Within r2SCAN+rVV10 with HSE06 band edges, Pm-3m ScPt(110) on C2/m In2Si2O7(110) (remark: this method failed a lab check: a barrier's change between two metals on one substrate) is found to have an n-type Schottky barrier of 0.70 eV and a p-type Schottky barrier of 4.07 eV. Within PBEsol, the (10-10) surface of GaTi4N3 [P63/mmc] is found to have an E_vac − EF of 3.46 eV. AlLa2Sc [P2_1/m, No. 11] was studied in r2SCAN, where its elastic constant C44 equals 31.4 GPa, its elastic constant C55 equals 17.1 GPa, its elastic constant C66 equals 25.5 GPa, its elastic constant C15 equals -3.1 GPa, its elastic constant C25 equals -2.3 GPa and its elastic constant C35 equals -4.1 GPa. Within r2SCAN, a LaPtSi(502) slab [P2_13, No. 198] is found to have an E_vac − EF of 3.47 eV. Within PBEsol, InIr [Pm-3m, No. 221] is found to have a density of states within about 0.4 eV of the Fermi energy of 0.536 states/eV per atom and a max. Γ phonon freq. (computed cell) of 198.4 1/cm. Within r2SCAN+rVV10, Br3GeRb [Pna2_1, No. 33] is found to have a density of 3.90 g cm⁻³, an energy above the convex hull of competing phases of -5 meV per atom and a cohesive energy of the solid of 3.05 eV per atom. Cl6Cs2ErNa [Fm-3m, No. 225] was studied in r2SCAN+rVV10, where its electron density-of-states effective mass equals 3.4 m_e, its conduction band effective density of states Nc at room temperature equals 1.5e+20 cm⁻³, its CB1–CB2 separation equals 0.00 eV, its effective mass (holes) equals 2.4 m_e, its density-of-states mass md* for holes equals 8.8 m_e and its effective density of states for holes at room temperature equals 6.5e+20 cm⁻³. Within r2SCAN, V2Pd6Zn [Fmmm] is found to have a Drude plasma frequency of 2.50 eV, a root-mean-square Fermi velocity of 2.25 ×10⁵ m/s, a λ × ρ0 of 19.9 ×10⁻¹⁶ Ω m², a minimum plasma frequency of 2.43 eV, a maximum plasma frequency of 2.61 eV and a ρ × λ (best axis) of 19.8 ×10⁻¹⁶ Ω m². Within evGW0, LiBeAs [P4/nmm] is found to have a calculated energy gap of 2.12 eV. NbRbS2 [P-6m2, No. 187] was studied in MGGAC, where its calculated energy gap equals 0.85 eV. Co2RuZr3 [P4/mmm, No. 123] was studied in r2SCAN, where its wavelength of the reflectance dip equals 560 nm and its reflectance R(λ_dip) equals 48 %. Within r2SCAN, Ca3TeO6 [R-3] is found to have a per-axis rms displacement of Ca atoms from equilibrium at 298 K of 0.088 angstrom, a per-axis rms displacement of Te atoms from equilibrium at 298 K of 0.057 angstrom and a per-axis rms displacement of O atoms from equilibrium at 298 K of 0.097 angstrom. Within r2SCAN+rVV10 with the gap of HSE06, with independent particles, BaLiSb [P6_3/mmc, No. 194] is found to have a film extinction coefficient at 193 nm of 1.86 and a refractive index n of the film at 193 nm of 1.11. Within r2SCAN, PSbSc3 [Pmmn, No. 59] is found to have a net magnetization of 0.00 μ_B/atom. Within r2SCAN+rVV10, PuSe4ThTl2 [P2/m, No. 10] is found to have an average QTAIM charge of Tl of 0.55 e, an average QTAIM charge of Th of 2.14 e, an average QTAIM charge of Pu of 1.52 e and an average QTAIM charge of Se of -1.19 e. S3SeSn4 [Pm, No. 6] was studied in r2SCAN + SOC (remark: The undoped crystal's own electrons and holes change the coefficient by 10 μV/K or more up to 10¹⁸ per cm³ at 900 K, and the second set's often at heavier doping and lower temperature too. Those values hang on the gap, and on giving electrons and holes the same relaxation time. r2SCAN usually makes a gap too narrow. HSE06 gives these bands a gap of 0.99 eV), where its undoped Seebeck coefficient along the best-conducting direction at 900 K equals 52 μV K⁻¹, its zero-doping Seebeck coefficient at 600 K in the second most conductive principal direction equals -368 μV K⁻¹, its zero-doping Seebeck coefficient at 900 K in the second most conductive principal direction equals -272 μV K⁻¹, its S (undoped, third-best conducting axis, 600 K) equals -881 μV K⁻¹ and its S (undoped, third-best conducting axis, 900 K) equals -676 μV K⁻¹.